DFT-r2SCAN gives a dilute Te solute in Ti3AlC [Pm-3m] (remark: it replaces Al) a heat of solution at saturation of 1.77 eV, a change of volume of 3.2 Å³ per solute atom and a strongest binding with a neighbouring vacancy of 0.91 eV.

DFT-r2SCAN gives phosphorus dissolved at low concentration in CoRu7 [P-6m2] (remark: it replaces Ru) a heat of solution at saturation of 1.43 eV and a change of volume of -1.5 Å³ per solute atom.

DFT-r2SCAN gives silicon dissolved at low concentration in beta1-Cu3Al (remark: it replaces Al) a heat of solution at saturation of 0.13 eV and a change of volume of -1.5 Å³ per solute atom.

DFT-r2SCAN predicts that palladium dissolved at low concentration in Chevrel-phase BaMo6S8 (remark: it replaces Mo) has a heat of solution at saturation of 1.18 eV and a change of volume of -3.0 Å³ per solute atom.

DFT-r2SCAN predicts that selenium dissolved at low concentration in CeZn3 [Pnma] (remark: it replaces Zn) has a heat of solution at saturation of 1.56 eV and a change of volume of 11.2 Å³ per solute atom.

DFT-r2SCAN gives dilute C_Si in fluorite-type nickel disilicide a heat of solution at saturation of 4.23 eV and a change of volume of -7.4 Å³ per solute atom.

r²SCAN+rVV10 predicts that barium dissolved at low concentration in In3Te4 [R-3m] (remark: it replaces In) has a heat of solution at saturation of 1.68 eV and a change of volume of 20.4 Å³ per solute atom.